DFT results

r2SCAN gives the D88 Zr₅Si₃(0001) surface (terminated by a half layer of Zr, with Zr₃Si₃ beneath) a tensile surface stress averaged over directions of 1.8 N/m.

r2SCAN gives the DyPd₂Si₂(101) surface (I4/mmm) (terminated by a half layer of Dy, with Pd beneath) a tensile surface stress averaged over directions of 0.7 N/m.

r2SCAN gives the Zr₄ON(110) surface (I4₁md) (terminated by a half layer of ON, with 2 Zr beneath) a tensile surface stress averaged over directions of 1.7 N/m.

r2SCAN predicts that the Sc₂SiS(001) surface (Cmcm) (Sc₂SiS-terminated, with Sc₂SiS beneath) has a tensile surface stress averaged over directions of 1.5 N/m.